compound & space group & system & functional & remark & ω$_{max}$(Γ) [1/cm] \\
\hline
CdHg3ZnSe5 & Imm2 & at 2 GPa & PET-OMAD-S (machine-learned potential) & without LO-TO splitting & 212 \\
WPdPt & No. 63 & (100) plane strained biaxially by +3.6%, remaining dimensions unchanged & PET-MAD-S 1.6 (machine-learned potential) & without LO-TO splitting & 200 \\
Ba$_{2}$SnPbO$_{6}$ & No. 12 & - & DFT-PBEsol & without LO-TO splitting & 661 \\
caesium perrhenate (CsReO$_{4}$) & No. 62 & - & DFT-r2SCAN & without LO-TO splitting & 1001 \\
MgSc$_{2}$SiO$_{6}$ & No. 148 & - & DFT-PBEsol & without LO-TO splitting & 742 \\
WPtAg & No. 129 & - & EAM (force field) & without LO-TO splitting & 174 \\
BaTiSe3 & P3m1 & - & DFT-PBEsol & without LO-TO splitting & 295 \\
RbAg$_{2}$PS$_{4}$ & No. 121 & - & DFT-PBEsol & without LO-TO splitting & 513 \\
CaLaCuSeS$_{2}$ & No. 63 & - & DFT-r2SCAN & without LO-TO splitting & 284 \\
NbCo$_{2}$Zn & No. 225 & ε$_{biax}$ = +2.4% in the (001) plane & DFT-r2SCAN & without LO-TO splitting & 233 \\
TiCuSi & Pnma & - & DFT-r2SCAN & without LO-TO splitting & 404 \\
AsAl3N2P2 & P3m1 & - & PET-OMat-S (machine-learned potential) & without LO-TO splitting & 640 \\